Computed values

[r2SCAN] niobium dioxide [P2₁/c, No. 14]: shear modulus = 82.0 GPa, Young's modulus = 212 GPa, Poisson ratio = 0.29, density = 5.72 g/cm³, hydrostatic bulk modulus = 166 GPa, universal anisotropy index = 0.65; vs expt.: NbO2 (I41/a): density = 5.9 g/cm³ (X-ray), bulk modulus = 235 GPa; NbO2 (tetragonal, I41/a): shear modulus = 97.7 GPa (298 K, Hill average from single-crystal constants, ultrasonic pulse), Poisson's ratio = 0.319 (296 K, Hill average from single-crystal constants, ultrasonic pulse)
[r²SCAN+rVV10] Ba₃Au₄P₂ [C2/m, No. 12]: shear modulus = 31.5 GPa, Young's modulus = 81.3 GPa, Poisson ratio = 0.29, density = 8.90 g/cm³, hydrostatic bulk modulus = 62.9 GPa, universal anisotropy index = 0.17
[r²SCAN+rVV10] alpha-tetraphosphorus tetrasulfide: shear modulus = 7.6 GPa, Young's modulus = 18.9 GPa, Poisson ratio = 0.25, density = 2.26 g/cm³, hydrostatic bulk modulus = 12.7 GPa, universal anisotropy index = 1.7; vs expt.: density = 2.22 g/cm³ (α, 290 K, monoclinic)
[r²SCAN+rVV10] Bi₂Se₂S [Pnma, No. 62]: shear modulus = 15 GPa, Young's modulus = 40 GPa
[r2SCAN] GaTi₂GeTe₂ [P4̄m2, No. 115]: shear modulus = 62 GPa, Young's modulus = 149 GPa
[r2SCAN] BeZn₂SiAsPSe₂ [Pmm2, No. 25]: shear modulus = 46 GPa, Young's modulus = 116 GPa
[r2SCAN] Zr5Zn4Al [P4/mmm]: shear modulus = 39.5 GPa, Young's modulus = 106 GPa, Poisson ratio = 0.34, density = 6.67 g/cm³, hydrostatic bulk modulus = 113 GPa, universal anisotropy index = 4.3
[r2SCAN] Ag2ZrIn [Fm-3m]: shear modulus = 28.7 GPa, Young's modulus = 79.4 GPa, Poisson ratio = 0.38, density = 9.08 g/cm³, hydrostatic bulk modulus = 115 GPa, universal anisotropy index = 9.7
[r2SCAN] La3In5O12 [Ia-3d]: shear modulus = 53 GPa, Young's modulus = 141 GPa
[r2SCAN] α-Eu₂GeS₄: shear modulus = 21.9 GPa, Young's modulus = 55.0 GPa, Poisson ratio = 0.26, density = 4.87 g/cm³, hydrostatic bulk modulus = 37.2 GPa, universal anisotropy index = 0.33; vs expt.: density = 4.889 g/cm³ (α, monoclinic, 298 K, calculated from X-ray cell)
[r2SCAN] ZrV₆Ge₆ [P6/mmm, No. 191]: shear modulus = 116 GPa, Young's modulus = 280 GPa, Poisson ratio = 0.21, density = 7.13 g/cm³, hydrostatic bulk modulus = 162 GPa, universal anisotropy index = 0.00
[r2SCAN] Dy₅Cd [C2/m, No. 12]: shear modulus = 26 GPa, Young's modulus = 64 GPa
[r2SCAN] YCo₃B₂ [P6/mmm, No. 191]: shear modulus = 140 GPa, Young's modulus = 344 GPa
[r2SCAN] TlSbF₄ [P2₁/c, No. 14]: shear modulus = 6.3 GPa, Young's modulus = 17.1 GPa, Poisson ratio = 0.35, density = 6.26 g/cm³, hydrostatic bulk modulus = 17.7 GPa, universal anisotropy index = 0.92
[r2SCAN] Ti₃V₃Ir₂ [R32, No. 155]: shear modulus = 85.7 GPa, Young's modulus = 224 GPa, Poisson ratio = 0.31, density = 9.72 g/cm³, hydrostatic bulk modulus = 195 GPa, universal anisotropy index = 0.05
[r2SCAN] CeIrAlH₂ [P6₃/mmc, No. 194]: shear modulus = 39.8 GPa, Young's modulus = 105 GPa, Poisson ratio = 0.32, density = 8.60 g/cm³, hydrostatic bulk modulus = 89.9 GPa, universal anisotropy index = 1.2
[r2SCAN] W₃RuP₄ [Pm, No. 6]: shear modulus = 111 GPa, Young's modulus = 286 GPa
[r²SCAN+rVV10] Ag₂SbTe₂Se [Cmc2₁, No. 36]: shear modulus = 4.4 GPa, Young's modulus = 12.3 GPa, Poisson ratio = 0.40, density = 6.35 g/cm³, hydrostatic bulk modulus = 19.7 GPa, universal anisotropy index = 6.8
[r2SCAN] Mg₂Hg₂OF₆ [Fd3̄m, No. 227]: shear modulus = 39.1 GPa, Young's modulus = 105 GPa, Poisson ratio = 0.34, density = 7.03 g/cm³, hydrostatic bulk modulus = 110 GPa, universal anisotropy index = 0.01
[r2SCAN] CrAu₂ [C2/m, No. 12]: shear modulus = 39.5 GPa, Young's modulus = 108 GPa, Poisson ratio = 0.36, density = 14.7 g/cm³, hydrostatic bulk modulus = 131 GPa, universal anisotropy index = 2.7
[r2SCAN] Heusler Ru₂NbAl: shear modulus = 135 GPa, Young's modulus = 343 GPa, Poisson ratio = 0.27, density = 9.18 g/cm³, hydrostatic bulk modulus = 248 GPa, universal anisotropy index = 0.02
[r²SCAN+U] BaCo₂(P₂O₇)₂ [P1̄, No. 2]: shear modulus = 36.5 GPa, Young's modulus = 90.2 GPa, Poisson ratio = 0.24, density = 3.59 g/cm³, hydrostatic bulk modulus = 56.0 GPa, universal anisotropy index = 1.2
[r2SCAN] Sr₂CrMoO₆ [I4/m, No. 87]: shear modulus = 94 GPa, Young's modulus = 240 GPa
[r2SCAN] Nb4ZnGeC2 [P-6m2]: shear modulus = 92.6 GPa, Young's modulus = 237 GPa, Poisson ratio = 0.28, density = 7.66 g/cm³, hydrostatic bulk modulus = 180 GPa, universal anisotropy index = 0.48
[r²SCAN+rVV10] ScZrTi [P6̄m2, No. 187]: shear modulus = 54 GPa, Young's modulus = 130 GPa
[r2SCAN] HfCoGe₂ [P4/nmm, No. 129]: shear modulus = 76 GPa, Young's modulus = 191 GPa
[r²SCAN+U] monoclinic neodymium dititanate [P2₁, No. 4]: shear modulus = 80 GPa, Young's modulus = 206 GPa
[r2SCAN] Nb5Si4 [P63/mcm]: shear modulus = 103 GPa, Young's modulus = 263 GPa, Poisson ratio = 0.27, density = 6.79 g/cm³, hydrostatic bulk modulus = 195 GPa, universal anisotropy index = 0.04
[r2SCAN] Y₄Ni₃Rh [Pmm2, No. 25]: shear modulus = 26.0 GPa, Young's modulus = 70.8 GPa, Poisson ratio = 0.36, density = 6.45 g/cm³, hydrostatic bulk modulus = 84.1 GPa, universal anisotropy index = 0.82
[r2SCAN] Na₃Pd [Fm3̄m, No. 225]: shear modulus = 7 GPa, Young's modulus = 19 GPa
[r2SCAN] RhGeTe [P2₁/c, No. 14]: shear modulus = 73.4 GPa, Young's modulus = 182 GPa, Poisson ratio = 0.24, density = 8.34 g/cm³, hydrostatic bulk modulus = 116 GPa, universal anisotropy index = 0.50
[r2SCAN] Ru3Ga2Ge [Cmmm]: shear modulus = 93.6 GPa, Young's modulus = 247 GPa, Poisson ratio = 0.32, density = 10.6 g/cm³, hydrostatic bulk modulus = 228 GPa, universal anisotropy index = 0.02